First-principles data

r²SCAN run on hexagonal Zr3RhAl3Si2 [P-62m] finished: zirconium 4d density of states at the Fermi energy per eV per zirconium atom = 1.18, rhodium 4d density of states at the Fermi energy per eV per rhodium atom = 0.38, aluminum 3p density of states at the Fermi energy per eV per aluminum atom = 0.18, silicon 3p density of states at the Fermi energy per eV per silicon atom = 0.13
r²SCAN run on Y2CTe [P63/mmc] finished: occupation n_4d per Y atom = 1.9, occupation n_2p per C atom = 3.4, centroid of the occupied C 2p PDOS (EF = 0) = -1.59 eV, occupation n_5s per Te atom = 1.6, centroid of the occupied Te 5s PDOS (EF = 0) = -11.48 eV, occupation n_5p per Te atom = 4.6
r²SCAN run on orthorhombic SrZrO3 [Pnma] finished: temperature derivative of the valence band maximum energy at room temperature without thermal expansion = 0.39 meV/K, VBM ZPR (fixed lattice) = 362 meV, VBM renormalization at room temperature without thermal expansion = 429 meV
r²SCAN run on orthorhombic LaIn2Br5 [Pnma] finished: G = 9 GPa, Young's modulus = 23 GPa
r²SCAN run on tetragonal V4MoMn [P4/mmm] finished: V/N = 13.4 Å3/atom
r²SCAN run on monoclinic K2HAsO4·6H2O [Cc] finished: C44 = 7.5 GPa, C55 = 8.1 GPa, C66 = 10.7 GPa, C15 = 1.6 GPa, C25 = -0.9 GPa, C35 = -0.5 GPa
r2SCAN+rVV10 shifted to the HSE06 gap run on hexagonal Na3Ba3Sb2As [P-62m] finished: no(589 nm) = 3.73, refractive index at 589 nm for light polarized along c = 3.32
optB88-vdW run on monoclinic In2GaAlNP3 [Cm] (remark: doubtful: it includes the strain energy of another functional's geometry) finished: enthalpy of mixing ΔH_mix from the R3m end members Ga3AlNP3 and In3AlNP3 = -40.33 meV atom⁻¹
r²SCAN run on orthorhombic InAl3N3P [Amm2] finished: ΔEf = -0.68 eV atom⁻¹
r2SCAN shifted to the HSE06 gap+SOC run on tetragonal BiGaAlSe4 [P4/nnc] finished: long-wavelength refractive index = 2.84, high-frequency dielectric constant = 8.07, real refractive index (589 nm) = 3.41, optical birefringence (λ → ∞) = 0.150, birefringence Δn at 589 nm = 0.261, direct absorption onset at α = 1 μm⁻¹ = 2.29 eV
r2SCAN+rVV10 run on Co(0001) (P63/mmc)/PbSe(111) (Fm-3m) finished: minimum atom–atom distance between film and substrate = 2.70 Å
r²SCAN run on tetragonal BaIn4 [I4/mmm] finished: average QTAIM atomic volume of Ba = 30.4 Å^3, average QTAIM atomic volume of In = 30.3 Å^3
r²SCAN run on β-BaP2O6 finished: position of the strongest infrared absorption band = 851 cm-1, absolute infrared intensity of the most intense band = 1021 km/mol, infrared intensity sum = 5718 km/mol, highest polar longitudinal optical phonon frequency = 1335 cm-1
HSE06 run on Ba3NdInS6 [R-3c] (remark: 4f levels left out) finished: calculated Eg = 3.36 eV
LDA run on tetragonal SrAuIn2Ge [I4mm] finished: lowest optical-branch frequency at the BZ center (negative for an imaginary mode) = 48.86 cm-1
r²SCAN run on tetragonal ScZr2Si2 [P4/mbm] finished: bare plasma frequency ωpl = 2.51 eV, rms band velocity at the Fermi level = 2.64 ×10⁵ m/s, product of resistivity and mean free path = 21.8 ×10⁻¹⁶ Ω m², lowest Drude plasma frequency = 2.41 eV, maximum Drude plasma frequency = 2.71 eV, resistivity–mean free path product along the best axis = 18.9 ×10⁻¹⁶ Ω m²